{"formula": "NbCoNi4", "sg": "F-43m", "xc": "PBEsol", "cell volume [Å³]": 276.0, "number of atoms in the cell": 24}
{"formula": "geikielite (MgTiO3)", "sg": "R-3", "xc": "PBEsol+U", "cell volume (hexagonal axes, 30 atoms) [Å³]": 311.9}
{"formula": "Cs1 Hg1 Sb1", "sg": "P63/mmc", "xc": "r2SCAN+rVV10", "cell volume [Å³]": 236.2, "number of atoms in the cell": 6, "volume per atom [Å³]": 39.37}
{"formula": "Al1 B1 N1 Sb1", "sg": "Pmm2", "xc": "PBEsol", "cell volume [Å³]": 57.69, "number of atoms in the cell": 4}